We ran r2SCAN meta-GGA on Cs2TlICl4 (P4/mmm) and found that its unit cell volume (Z = 1) is 347.5 Å³. We ran GGA-PBEsol on cubic perovskite KMnF$_3$ (Pm-3m, no. 221) and found that its unit-cell volume is 72.15 Å³ and its number of atoms in the cell is 5. We ran rVV10 on HfSnS2Se2 (P-1) and found that its cell volume is 150.8 Å³, its number of atoms in the cell is 6 and its volume per atom is 25.13 Å³. We ran GGA-PBEsol on cubic ZrC and found that its unit cell volume is 101.9 Å³, its number of atoms in the cell is 8 and its volume per atom is 12.74 Å³. We ran r2SCAN+rVV10 on Pd$_5$PbAs (P4/mmm, no. 123) and found that its conventional cell volume is 116.4 Å³, its number of formula units Z is 1 and its volume per atom is 16.63 Å³. We ran r2SCAN+rVV10 on ScGe$_2$AsI$_2$ (P3m1, no. 156) and found that its unit-cell volume is 177.1 Å³ and its number of formula units Z is 1. We ran r2SCAN+D3(BJ) on SnGe$_5$P$_6$ (Cm, no. 8) and found that its unit cell volume is 539.1 Å³, its number of atoms in the cell is 24 and its volume per atom is 22.46 Å³. We ran r2SCAN meta-GGA on Ga$_3$In$_2$N$_4$Sb (Cm, no. 8) and found that its volume of the unit cell (20 atoms) is 311.2 Å³. When Ta4SnC2As (P-6m2) is calculated with r2SCAN meta-GGA, the cell volume is 119.7 Å³ and the number of formula units Z is 1. When Hf$_2$N$_3$H$_2$ (R-3m, no. 166) is calculated with rev-vdW-DF2, the unit cell volume (hexagonal axes, Z = 3) is 214.0 Å³. We ran r2SCAN+rVV10 on Mo2TeS3 (P3m1) and found that its cell volume is 118.2 Å³, its number of atoms in the cell is 6 and its volume per atom is 19.70 Å³. When Ge$_9$Si$_5$ (R3m, no. 160) is calculated with GFN1-xTB (tight binding), the conventional cell volume (hexagonal axes, 42 atoms) is 985.7 Å³. When RhAu2Zn2 (I4/mmm) is calculated with r2SCAN meta-GGA, the unit cell volume (10 atoms) is 150.2 Å³. We ran GGA-PBE on Al$_3$PAs$_2$ (P3m1, no. 156) and found that its conventional cell volume (Z = 1) is 136.0 Å³. We ran r2SCAN+D3(BJ) on KNaYScS$_4$ (P2/m, no. 10) and found that its volume of the conventional unit cell (8 atoms) is 182.8 Å³. We ran CHGNet 0.3.0+D3(BJ) (machine-learned potential) on ordered MgS$_{0.5}$Se$_{0.5}$ (R3m, no. 160) and found that its volume of the unit cell (hexagonal axes, 12 atoms) is 287.7 Å³. We ran PET-OMat-S (machine-learned potential) on Rb2PbSn2Se4 (C2/m) and found that its volume of the unit cell (18 atoms) is 617.2 Å³. When Co$_7$Ni$_2$ (P-31m, no. 162) is calculated with r2SCAN+rVV10, the unit-cell volume is 95.11 Å³ and the number of formula units Z is 1. When MnPd$_6$Ga$_5$ (Cmmm, no. 65) is calculated with r2SCAN meta-GGA, the cell volume V is 349.4 Å³ and the number of formula units Z is 2. We ran HSE06 hybrid DFT on Ru$_5$Ni (P-6m2, no. 187) and found that its cell volume V is 77.08 Å³, its number of atoms in the cell is 6 and its volume per atom is 12.85 Å³. We ran PBE0 on Li$_2$BeO$_2$ (I-42d, no. 122) and found that its volume of the conventional unit cell is 154.2 Å³, its number of formula units Z is 4 and its volume per atom is 7.710 Å³. We ran DFT-LDA on Sc$_4$NiPd$_3$Sb$_4$ (P-43m, no. 215) and found that its unit cell volume is 234.5 Å³, its number of formula units Z is 1 and its volume per atom is 19.54 Å³. When MgAuAgIn (F-43m) is calculated with r2SCAN meta-GGA, the unit cell volume (16 atoms) is 297.4 Å³. We ran DFT-LDA on CuAl$_2$AsSe$_2$ (I-4m2, no. 119) and found that its volume of the conventional unit cell is 258.2 Å³ and its number of atoms in the cell is 12.